DFT results

PBEsol gives KNa₂Au₃P₂ (R3̄m, no. 166) (+3% shear deformation between [11̄00] and [0001]) a lowest zone-centre optic mode frequency (negative when imaginary) of 34.97 1/cm.

LDA (VWN) predicts that Ti₂Mo (C2/m, no. 12) has a N(E) within ~0.2 eV of EF of 1.448 states/eV per atom and a ⟨vF⟩ of 2.653 10⁵ m/s.

HISS gives ordered CdS₀.₂₅Se₀.₅Te₀.₂₅ (I4̄2m, no. 121) an electron effective mass of 0.13 m_0.

HSE06 gives a-Se₅₅Ge₃₄Sb₁₁ (remark: a learned potential made the glass) a theoretical energy gap excluding band tails of 1.861 eV.